First-principles data

Compound	Symmetry	Functional	Remark	Result
yttrium trichloride	C2/m	PBE+D3(BJ)	-	cell volume V 483.7 Å³; number of formula units Z 4; volume per atom 30.23 Å³
V2O5	I4/mmm	r2SCAN meta-GGA	-	cell volume V (112 atoms) 1303 Å³
AlGaN$_{2}$	R3m	DFT-LDA	-	unit-cell volume (hexagonal axes) 130.8 Å³; number of formula units Z 3
MgSrBa$_{2}$Se$_{4}$	P2/m	HSE06 hybrid DFT	-	volume of the conventional unit cell 246.2 Å³; number of atoms in the cell 8
MnScSr$_{2}$O$_{5}$F	Pmmm	MACE-MPA-0 (machine-learned potential)	not the ground state	volume of the unit cell (10 atoms) 129.2 Å³
Ag3Zn2F7	I4/mmm	PET-MAD-S 1.6 (machine-learned potential)	-	conventional cell volume (Z = 2) 316.4 Å³
Ga$_{2}$SSe$_{2}$	Cm	r2SCAN meta-GGA	-	unit cell volume (Z = 2) 240.5 Å³
fcc palladium	-	r2SCAN meta-GGA	-	volume of the conventional unit cell (4 atoms) 59.94 Å³